* CaPdTe in I41md: PBEsol cell volume V (12 atoms) 293.0 Å³
* CsKLiCl3 in Cmcm: r2SCAN+rVV10 conventional cell volume (Z = 4) 737.0 Å³
* C14H14I2N2OZn in P-1: r2SCAN+D3(BJ) volume of the unit cell 837.3 Å³, number of formula units Z 2
* Ti6PdPt in Pm-3: HSE06 unit cell volume (Z = 1) 126.4 Å³
* Tb4HfAl15 in R-3m: r2SCAN volume of the unit cell (hexagonal axes) 1120 Å³, number of formula units Z 3
* Pb4SnS3Te2 in I4mm: PET-OMat-S (machine-learned potential) conventional cell volume (20 atoms) 600.3 Å³
* SnGeO4 in P-421m: rigid-ion Morse (force field) cell volume V 127.5 Å³, number of formula units Z 2
* SrPdSi in P63/mmc: r2SCAN unit cell volume (Z = 2) 141.7 Å³
* ScMnPd2 in P42/mmc: r2SCAN unit cell volume 262.1 Å³, number of formula units Z 4
* chalcopyrite LiInTe2 in I-42d: AM05 unit cell volume (Z = 4) 536.8 Å³, volume per atom 33.55 Å³
* Mg3La3Sc3Cd2In in Imm2: MACE-MPA-0 (machine-learned potential) conventional cell volume (Z = 2) 640.0 Å³
* CeCoIn5 in P4/mmm: RPBE unit-cell volume (7 atoms) 168.8 Å³
* In2Al3P5 in R3m: GFN1-xTB (tight binding) unit cell volume (hexagonal axes) 701.3 Å³, number of formula units Z 3
* Fr3V3O8 in P-3m1: r2SCAN+U cell volume (14 atoms) 252.1 Å³, volume per atom 18.01 Å³
* Ag6CdGa in P4/mmm: OFR2 unit-cell volume 135.7 Å³, number of formula units Z 1
* Cs2Li2SiO4 in P-1: r2SCAN cell volume 287.3 Å³, number of formula units Z 2, volume per atom 15.96 Å³
* PbO in P4/nmm: r2SCAN volume of the unit cell (4 atoms) 84.76 Å³, volume per atom 21.19 Å³
* MgHgZn2 in Fm-3m: PBEsol unit cell volume 280.7 Å³, number of formula units Z 4
* Sr3ZrSn2O9 in P-3m1: r2SCAN unit-cell volume 205.0 Å³, number of formula units Z 1, volume per atom 13.67 Å³
* CaCN2 in R-3m: r2SCAN unit cell volume (hexagonal axes) 173.8 Å³, number of formula units Z 3
* La5TiAl2C2 in I4/mmm: HSE06 unit-cell volume 512.5 Å³, number of formula units Z 2, volume per atom 25.62 Å³
* zircon-type YAsO4 in I41/amd: r2SCAN conventional cell volume (24 atoms) 315.8 Å³
* WMoTe4 in P-6m2: LDA volume of the unit cell 142.7 Å³, number of formula units Z 1
* ordered Sn0.375Ge0.0625Si0.5625 in R3m: PBEsol cell volume V (hexagonal axes, 48 atoms) 1249 Å³, volume per atom 26.01 Å³